Calculated properties

r²SCAN predicts that Ca2(CO3)F2 (Pbcn) has a total spin moment of 0.00 μB/formula unit. HISS gives SrCuNiF6 (C2) (remark: other calculations of this phase find no net moment) a total spin moment of 3.00 μB/formula unit. r²SCAN gives L12 Fe3Pt (Pm-3m) a total spin moment of 9.4 μB/formula unit. GGA-PBEsol predicts that HfTa2TiO8 (P2/m) (remark: another spin order may be lower) has a total spin moment of 1.27 μB/formula unit. LDA gives MnAuP (P-62m) (remark: another spin order may be lower) a total spin moment of 3.11 μB/formula unit. r²SCAN gives RbNbO2F2 (Pc) a total spin moment of 0.00 μB/formula unit. r²SCAN predicts that LaAuPb5 (P4/mmm) has a total spin moment of 0.00 μB/formula unit. r2SCAN+U gives CdNiIn6V8O32 (P2/m) a total spin moment of 0.00 μB/formula unit.